Task: estimate the HSE06 result for half-Heusler LiZnAs [F-43m].
Answer: calculated minimum direct band gap 1.60 eV
In experiments on LiZnAs (F-43m), the band gap is 1.5 eV (direct).